{"formula": "praseodymium molybdenum sulfide PrMo6S8", "sg": "R-3", "xc": "r²SCAN", "unit-cell volume (hexagonal axes, 45 atoms) [Å³]": 840.6, "volume per atom [Å³]": 18.68}
{"formula": "TaGe", "sg": "P-6m2", "xc": "MACE-MPA-0 (machine-learned potential)", "unit cell volume (Z = 1) [Å³]": 33.18, "volume per atom [Å³]": 16.59}
{"formula": "Cr2TaS6", "sg": "C2/m", "xc": "r2SCAN+rVV10", "cell volume V (18 atoms) [Å³]": 344.3}
{"formula": "sodium scandium fluoride Na3ScF6", "sg": "Fm-3m", "xc": "SevenNet-0 (machine-learned potential)", "unit-cell volume (40 atoms) [Å³]": 600.9, "volume per atom [Å³]": 15.02}
{"formula": "As1 Ga1 In1 N1", "sg": "R3m", "xc": "GGA-PBE", "volume of the conventional unit cell (hexagonal axes) [Å³]": 476.3, "number of atoms in the cell": 24}
{"formula": "2H-AlP", "xc": "GFN1-xTB (tight binding)", "cell volume V (Z = 2) [Å³]": 86.00}
{"formula": "thallium nickel fluoride Tl2Ni3F8", "sg": "C2/m", "xc": "r2SCAN+U", "unit cell volume (26 atoms) [Å³]": 415.7, "volume per atom [Å³]": 15.99}
{"formula": "strontium zinc nitride Sr2ZnN2", "sg": "I4/mmm", "xc": "r²SCAN", "unit-cell volume [Å³]": 190.7, "number of formula units Z": 2}